{"compound": "ScTaRu", "space_group": "I4/mmm", "method": "DFT (r2SCAN)", "unit cell volume (12 atoms) [Å³]": 230.6}
{"compound": "Sc₃AlInN₅", "space_group": "Imm2", "method": "DFT (LDA)", "unit-cell volume [Å³]": 214.1, "number of formula units Z": 2, "volume per atom [Å³]": 10.70}